Computed values

Formula & Space group & Case & Method & Longest distance from Mo to its first shell of neighbours [Å] & Strain normal to the (010) plane [%] \\
\hline
SrV$_{2}$MoO$_{8}$ & No. 12 & -0.75% biaxial strain in the (010) plane & r²SCAN & 1.974 & 0.724 \\